Computed values

Crystal & Space group & Method & Result \\
\hline
Rh6PtZn & C2/m & r2SCAN & electric field gradient (EFG) V$_{zz}$ at zinc nuclei -0.51 ×10²¹ V/m²; Zn quadrupolar asymmetry parameter η$_Q$ 0.57; Zn quadrupolar coupling magnitude 1.49 MHz; highest Zn NQR frequency 0.424 MHz \\
Mg$_2$SrBa$_6$ & C2/m & r2SCAN & electric field gradient (EFG) V$_{zz}$ at strontium nuclei -1.18 ×10²¹ V/m²; Sr quadrupolar asymmetry parameter η$_Q$ 0.24; Sr quadrupolar coupling magnitude 8.68 MHz; highest Sr NQR frequency 1.44 MHz; electric field gradient (EFG) V$_{zz}$ at magnesium nuclei -0.30 ×10²¹ V/m²; Mg quadrupolar asymmetry parameter η$_Q$ 0.74 \\
CsSeO2Cl & P21/m & r2SCAN & electric field gradient (EFG) V$_{zz}$ at chlorine nuclei 14.7 ×10²¹ V/m²; Cl quadrupolar asymmetry parameter η$_Q$ 0.07; Cl quadrupolar coupling magnitude 29.0 MHz; highest Cl NQR frequency 14.5 MHz; electric field gradient (EFG) V$_{zz}$ at oxygen nuclei 11.6 ×10²¹ V/m²; O quadrupolar asymmetry parameter η$_Q$ 0.81 \\
Ir$_4$NaP$_{12}$ & Im$\bar{3}$ & r2SCAN & electric field gradient (EFG) V$_{zz}$ at sodium nuclei 0.00 ×10²¹ V/m²; electric field gradient (EFG) V$_{zz}$ at phosphorus nuclei -5.61 ×10²¹ V/m²; P quadrupolar asymmetry parameter η$_Q$ 0.60 \\
Na3ScPu2S6 & C2/m & r2SCAN & electric field gradient (EFG) V$_{zz}$ at scandium nuclei -0.29 ×10²¹ V/m²; Sc quadrupolar asymmetry parameter η$_Q$ 0.46; Sc quadrupolar coupling magnitude 1.52 MHz; highest Sc NQR frequency 0.319 MHz \\
PdAg$_2$F$_8$ & P2$_1$/c & r2SCAN & electric field gradient (EFG) V$_{zz}$ at silver nuclei 14.8 ×10²¹ V/m²; Ag quadrupolar asymmetry parameter η$_Q$ 0.90 \\
Cd$_2$RuH$_6$ & Fm$\bar{3}$m & r2SCAN & electric field gradient (EFG) V$_{zz}$ at ruthenium nuclei 0.00 ×10²¹ V/m²; electric field gradient (EFG) V$_{zz}$ at cadmium nuclei 0.00 ×10²¹ V/m²; electric field gradient (EFG) V$_{zz}$ at hydrogen nuclei 1.01 ×10²¹ V/m²; H quadrupolar asymmetry parameter η$_Q$ 0.00; H quadrupolar coupling magnitude 0.070 MHz; highest H NQR frequency 0.052 MHz \\
Zn$_2$AgNaF$_6$ & C2/c & r2SCAN & electric field gradient (EFG) V$_{zz}$ at sodium nuclei -0.80 ×10²¹ V/m²; Na quadrupolar asymmetry parameter η$_Q$ 0.92; Na quadrupolar coupling magnitude 2.00 MHz; highest Na NQR frequency 1.13 MHz; electric field gradient (EFG) V$_{zz}$ at silver nuclei 3.61 ×10²¹ V/m²; Ag quadrupolar asymmetry parameter η$_Q$ 0.91 \\
LiWPt6 & P4/mmm & r2SCAN & electric field gradient (EFG) V$_{zz}$ at lithium nuclei 0.05 ×10²¹ V/m²; Li quadrupolar asymmetry parameter η$_Q$ 0.00; Li quadrupolar coupling magnitude 0.051 MHz; highest Li NQR frequency 0.025 MHz; electric field gradient (EFG) V$_{zz}$ at tungsten nuclei 1.89 ×10²¹ V/m²; W quadrupolar asymmetry parameter η$_Q$ 0.00 \\
Ag$_{2}$Si$_{2}$Tb & I4/mmm & r2SCAN & electric field gradient (EFG) V$_{zz}$ at silver nuclei -3.66 ×10²¹ V/m²; Ag quadrupolar asymmetry parameter η$_Q$ 0.00; electric field gradient (EFG) V$_{zz}$ at silicon nuclei 0.56 ×10²¹ V/m²; Si quadrupolar asymmetry parameter η$_Q$ 0.00 \\
TaRu$_3$Ca$_2$Ba$_6$O$_{18}$ & P3m1 & r2SCAN & electric field gradient (EFG) V$_{zz}$ at tantalum nuclei 6.38 ×10²¹ V/m²; Ta quadrupolar asymmetry parameter η$_Q$ 0.02; Ta quadrupolar coupling magnitude 489 MHz; highest Ta NQR frequency 105 MHz \\
VScCa$_2$O$_6$ & P2$_1$/c & r2SCAN & electric field gradient (EFG) V$_{zz}$ at calcium nuclei -2.06 ×10²¹ V/m²; Ca quadrupolar asymmetry parameter η$_Q$ 0.17; Ca quadrupolar coupling magnitude 2.04 MHz; highest Ca NQR frequency 0.435 MHz; electric field gradient (EFG) V$_{zz}$ at scandium nuclei -0.54 ×10²¹ V/m²; Sc quadrupolar asymmetry parameter η$_Q$ 0.42 \\
InPt$_2$U$_2$ & P4/mbm & r2SCAN & electric field gradient (EFG) V$_{zz}$ at indium nuclei 3.10 ×10²¹ V/m²; In quadrupolar asymmetry parameter η$_Q$ 0.68; In quadrupolar coupling magnitude 57.9 MHz; highest In NQR frequency 9.28 MHz \\
RhMgY & P$\bar{6}$2m & r2SCAN & electric field gradient (EFG) V$_{zz}$ at yttrium nuclei 1.88 ×10²¹ V/m²; Y quadrupolar asymmetry parameter η$_Q$ 0.81; electric field gradient (EFG) V$_{zz}$ at magnesium nuclei -0.68 ×10²¹ V/m²; Mg quadrupolar asymmetry parameter η$_Q$ 0.78; Mg quadrupolar coupling magnitude 3.28 MHz; highest Mg NQR frequency 0.901 MHz \\
Mn$_2$MoGeN & P4/mmm & r2SCAN & electric field gradient (EFG) V$_{zz}$ at molybdenum nuclei -16.9 ×10²¹ V/m²; Mo quadrupolar asymmetry parameter η$_Q$ 0.00; Mo quadrupolar coupling magnitude 8.98 MHz; highest Mo NQR frequency 2.70 MHz; electric field gradient (EFG) V$_{zz}$ at manganese nuclei -6.59 ×10²¹ V/m²; Mn quadrupolar asymmetry parameter η$_Q$ 0.91 \\
TaBr2Cl2 & Immm & r2SCAN+rVV10 & electric field gradient (EFG) V$_{zz}$ at tantalum nuclei -16.3 ×10²¹ V/m²; Ta quadrupolar asymmetry parameter η$_Q$ 0.55; Ta quadrupolar coupling magnitude 1251 MHz; highest Ta NQR frequency 260 MHz; electric field gradient (EFG) V$_{zz}$ at chlorine nuclei 5.15 ×10²¹ V/m²; Cl quadrupolar asymmetry parameter η$_Q$ 0.22 \\
C11b molybdenum disilicide & - & r2SCAN & electric field gradient (EFG) V$_{zz}$ at molybdenum nuclei -6.74 ×10²¹ V/m²; Mo quadrupolar asymmetry parameter η$_Q$ 0.00; Mo quadrupolar coupling magnitude 3.58 MHz; highest Mo NQR frequency 1.08 MHz; electric field gradient (EFG) V$_{zz}$ at silicon nuclei -1.21 ×10²¹ V/m²; Si quadrupolar asymmetry parameter η$_Q$ 0.00 \\
SnZnNbTi & Pmmm & r2SCAN & electric field gradient (EFG) V$_{zz}$ at tin nuclei -13.8 ×10²¹ V/m²; Sn quadrupolar asymmetry parameter η$_Q$ 0.15 \\
Mn$_2$NbTi & P4/mmm & r2SCAN & electric field gradient (EFG) V$_{zz}$ at titanium nuclei -0.29 ×10²¹ V/m²; Ti quadrupolar asymmetry parameter η$_Q$ 0.00; Ti quadrupolar coupling magnitude 1.71 MHz; highest Ti NQR frequency 0.367 MHz; electric field gradient (EFG) V$_{zz}$ at niobium nuclei 0.29 ×10²¹ V/m²; Nb quadrupolar asymmetry parameter η$_Q$ 0.00 \\
TiCo4Al & F-43m & r2SCAN & electric field gradient (EFG) V$_{zz}$ at titanium nuclei 0.00 ×10²¹ V/m²; electric field gradient (EFG) V$_{zz}$ at cobalt nuclei -5.36 ×10²¹ V/m²; Co quadrupolar asymmetry parameter η$_Q$ 0.00; Co quadrupolar coupling magnitude 54.4 MHz; highest Co NQR frequency 11.7 MHz; electric field gradient (EFG) V$_{zz}$ at aluminum nuclei 0.00 ×10²¹ V/m² \\
Cu$_4$ScY & F$\bar{4}$3m & r2SCAN & electric field gradient (EFG) V$_{zz}$ at yttrium nuclei 0.00 ×10²¹ V/m²; electric field gradient (EFG) V$_{zz}$ at scandium nuclei 0.00 ×10²¹ V/m²; electric field gradient (EFG) V$_{zz}$ at copper nuclei -2.77 ×10²¹ V/m²; Cu quadrupolar asymmetry parameter η$_Q$ 0.00; Cu quadrupolar coupling magnitude 14.7 MHz; highest Cu NQR frequency 7.36 MHz \\
Bi2FeSbO8 & Cmmm & r2SCAN+U & electric field gradient (EFG) V$_{zz}$ at antimony nuclei 6.69 ×10²¹ V/m²; Sb quadrupolar asymmetry parameter η$_Q$ 0.70; Sb quadrupolar coupling magnitude 87.8 MHz; highest Sb NQR frequency 24.4 MHz \\
TiCsON & Pca2$_1$ & r2SCAN & electric field gradient (EFG) V$_{zz}$ at cesium nuclei 4.96 ×10²¹ V/m²; Cs quadrupolar asymmetry parameter η$_Q$ 0.61; Cs quadrupolar coupling magnitude 0.411 MHz; highest Cs NQR frequency 0.085 MHz; electric field gradient (EFG) V$_{zz}$ at titanium nuclei 2.99 ×10²¹ V/m²; Ti quadrupolar asymmetry parameter η$_Q$ 0.67 \\
Zr$_3$C$_2$ & R$\bar{3}$m & r2SCAN & electric field gradient (EFG) V$_{zz}$ at carbon nuclei 0.41 ×10²¹ V/m²; C quadrupolar asymmetry parameter η$_Q$ 0.00 \\